Computed values

* trigonal Al2Ti2SnGeSiO13 [P3]: DFT-r2SCAN hydrostatic piezoelectric coefficient dh 0.7 pC/N, minimum principal piezoelectric strain coefficient for a field along the polar axis -0.1 pC/N, maximum shear piezoelectric coefficient 1.2 pC/N, max. thickness-shear k² 0.1 %